Calculated properties

We ran r2SCAN meta-GGA on MoCrRh4 (space group Amm2) and found that its largest magnetic moment from the spin density integrated over an atomic sphere is 2.62 Bohr magnetons.
When RbBrF2 (space group R-3m) is calculated with PBEsol+D3(BJ), the frequency of the lowest Γ-point optical mode (negative values denote imaginary frequencies) is 71.71 cm-1, the one-third of the trace of the high-frequency dielectric tensor is 2.229, the long-wavelength index of refraction (isotropic average) is 1.493 and the extraordinary minus ordinary refractive index is 0.204.
When SrAu4Bi (space group F-43m) is calculated with r2SCAN meta-GGA, the average atomic basin volume of strontium from Bader analysis is 17.5 Å³, the average atomic basin volume of gold from Bader analysis is 21.8 Å³ and the average atomic basin volume of bismuth from Bader analysis is 27.8 Å³.
When Ir2PtZn8 (space group Cmmm) is calculated with r2SCAN meta-GGA, the nearest-neighbour Ir–Zn distance is 2.45 Å, the nearest-neighbour Pt–Zn distance is 2.51 Å and the shortest Zn–Zn distance is 2.59 Å.
We ran r2SCAN+rVV10 on Cs3Bi5Cu2S10 (space group Pnnm) and found that its occupied Cu 3d band center relative to the valence band maximum is -1.47 eV, its number of electrons in occupied 3p states per S atom is 4.8 and its occupied S 3p band center relative to the valence band maximum is -2.97 eV.
When AgVF5 (space group C2/c) is calculated with r2SCAN+U shifted to the HSE06 gap, the calculated offset of the absorption onset above the band gap is 0.05 eV, the direct absorption edge (α = 10 μm⁻¹) is 2.77 eV, the α at 589 nm (direct transitions only) is 0.00 per μm and the theoretical maximum power conversion efficiency of a 0.5 μm thick solar cell from direct absorption is 12.9 %.
When Sr2NiIrIn4 (space group Amm2) is calculated with r2SCAN meta-GGA, the E_f is -0.47 eV/atom.
When Fe3Ni12Ge (space group P4/mmm) is calculated with r2SCAN meta-GGA, the cell volume per atom is 10.9 Å3/atom.
We ran HSE06 with spin–orbit coupling on BaSe2S (space group P-421m) and found that its Seebeck coefficient α at 900 K without doping is -609 μV/K.
When skutterudite Rh2Ge3S3 is calculated with r2SCAN meta-GGA, the bulk modulus is 122 GPa.
When PdRhTe4 (space group P2/m) is calculated with r2SCAN+rVV10, the plasma energy is 4.44 eV, the rms band velocity at the Fermi level is 7.65 ×10⁵ m/s, the bulk resistivity × electron mean free path is 20.2 ×10⁻¹⁶ Ω m², the ω_p,min is 3.55 eV, the max. plasma freq. is 5.02 eV and the resistivity scaling figure of merit ρλ for the best axis is 15.6 ×10⁻¹⁶ Ω m².
We ran r2SCAN meta-GGA on Y2Ni17 (space group R-3m) and found that its μ_0M_s is 0.45 T and its spin polarization P at the Fermi energy is -71 %. In the lab, Y2Ni17 (P63/mmc) shows a saturation moment per atom of 0.242 μB (magnetic measurement).
When wadeite-type Rb2SnSi3O9 is calculated with r2SCAN meta-GGA, the number of electrons in occupied 3p states per Si atom is 0.9, the occupied Si 3p band center relative to the valence band maximum is -4.31 eV, the number of electrons in occupied 2p states per O atom is 5.2 and the occupied O 2p band center relative to the valence band maximum is -2.49 eV.
We ran r2SCAN meta-GGA on IrPTe (space group P21/c) and found that its B/G ratio is 1.58, its compressional wave velocity is 5.31 km s⁻¹, its transverse elastic wave velocity v_t is 3.11 km s⁻¹, its average sound speed v_avg is 3.45 km s⁻¹, its θ_D is 383 K and its minimum lattice thermal conductivity κ_min is 0.89 W/m-K.
When a magnesium-on-aluminum substitution paired with a silicon-on-aluminum substitution in θ-aluminium oxide is calculated with HSE06 hybrid DFT, the (0/+) level relative to the valence band maximum is 0.16 eV, the (0/+) level's depth below the conduction band minimum is 6.41 eV, the (2-/0) level relative to the valence band maximum is 6.52 eV and the (2-/0) level's depth below the conduction band minimum is 0.05 eV.
When MnAlCrO4 (space group Imma) is calculated with r2SCAN+U, the B/G ratio is 2.40, the compressional wave velocity is 8.10 km s⁻¹, the transverse elastic wave velocity v_t is 4.19 km s⁻¹, the average sound speed v_avg is 4.69 km s⁻¹, the θ_D is 642 K and the minimum lattice thermal conductivity κ_min is 1.9 W/m-K.
When CaMgAu2 (space group P4/mmm) (+3.6% shear strain between [100] and [001]) is calculated with HSE06 hybrid DFT, the frequency of the lowest Γ-point optical mode (negative values denote imaginary frequencies) is 57.83 cm-1.
When Ti6CP2 (space group C2/m) is calculated with r2SCAN meta-GGA, the absorption cross section per particle volume (C_abs/V) for a small sphere immersed in water, 400 to 700 nm is 14 μm²/μm³ and the absorption cross section per particle volume (C_abs/V) for a small sphere immersed in water, 700 to 1350 nm is 5.1 μm²/μm³.
We ran r2SCAN meta-GGA on Pd3AuZn4 (space group P4/mmm) and found that its E_f is -0.50 eV/atom.
We ran r2SCAN-L on Ni10SiGe (space group P-1) and found that its magnetization M is 0.19 μB/atom.
When the (110) surface plane of VMnFeAl (space group F-43m) (8.0 Å film) is calculated with vdW-DF2 (remark: doubtful), the N(E) within ~0.2 eV of E_F is 0.949 states/eV per atom, the spin polarization around the Fermi energy is -30.91 % and the largest atomic spin magnetic moment is 3.005 Bohr magnetons.
We ran r2SCAN with HSE06 band edges on a barium antisite on the lanthanum site in Ba2LaAg5S6 (space group C2/m) (in the growth that favours it most) and found that its defect formation energy at mid-gap is -0.04 eV.
When YVO3 (space group Pnma) is calculated with r2SCAN+U (remark: without LO-TO splitting), the highest optical phonon frequency at Γ is 663 cm-1.
We ran r2SCAN meta-GGA on YAgGa2Al (space group I-4m2) (remark: metallic, and in good metals electrons carry most of the heat) and found that its B/G ratio is 1.62, its compressional wave velocity is 5.10 km s⁻¹, its transverse elastic wave velocity v_t is 2.96 km s⁻¹, its average sound speed v_avg is 3.29 km s⁻¹, its θ_D is 367 K and its minimum lattice thermal conductivity κ_min is 0.86 W/m-K.
We ran r2SCAN+rVV10 on C16H4AgCl4N8 (space group I41/a) and found that its real part of the dielectric function at 633 nm is 2.2 and its Im(ε) at 633 nm is 4.6.
We ran r2SCAN meta-GGA on MnFe3In2 (space group Cmmm) and found that its calculated VBM–CBM gap is 0.00 eV.
We ran r2SCAN meta-GGA on Th2Zn17-type Sm2Zn17 and found that its unscreened free-carrier plasma energy ħω_p is 4.35 eV, its minimum principal-axis bare plasma energy ħω_p,min is 4.27 eV, its lowest-energy plasmon is 12.59 eV, its solar absorptance α_s (opaque) is 36 %, its VLT (10 nm film) is 14 % and its bandwidth of hyperbolic dispersion is 0.00 eV.
When KNa2UF6 (space group R3) is calculated with r2SCAN+U, the cell volume per atom is 16.2 Å3/atom.
We ran MEAM (force field) on CrCo8 (space group I4/mmm) (remark: without LO-TO splitting) and found that its highest optical phonon frequency at Γ is 240 cm-1.
When the indium (101)/bismuth oxychloride (001) interface is calculated with r2SCAN+rVV10 (remark: this method failed its lab check), the ideal work of separation is 0.31 J/m², the effective work of adhesion min(W_sep, 2γ_metal) is 0.31 J/m² and the equilibrium contact angle is 114 degrees.
When La13Gd3O24 (space group C2) (at 600 K) is calculated with r2SCAN meta-GGA, the κ_L,a is 3.1 W/m-K, the κ_lat (b axis) is 3.2 W/m-K and the κ_L,c is 3.1 W/m-K.
We ran r2SCAN meta-GGA on a neutral silicon vacancy defect in Zr2CoSi2 (space group C2/m) (site 4i at 0.49 0 0.62, Si-rich) and found that its unrelaxed formation energy E_f is 3.85 eV and its change in total magnetic moment is 0.8 Bohr magnetons.